Simulation summary

| formula | space group | theory | energy above hull [meV/atom] | density [g/cm³] | formation energy with spin-orbit coupling [eV/atom] |
|---|---|---|---|---|---|
| RaMnCl5 | Cc, monoclinic | r2SCAN+U+rVV10 | 0.0 | 4.25 | -1.965 |